Simulation summary

PbSnTe2 in P4/mmm, (001) surface by r²SCAN+rVV10 => surface semilocal electron affinity 3.73 eV, surface semilocal ionisation energy 3.87 eV
paraelectric LiNbO3(11-26) by r²SCAN+rVV10 (remark: a learned potential puts a cut that couldn't be used 0.10 J/m² lower; the crystal distorts in a learned potential) => surface semilocal electron affinity 4.47 eV, surface semilocal ionisation energy 7.47 eV; vs observed: LiNbO3 (R3c): surface electron affinity 1.5 eV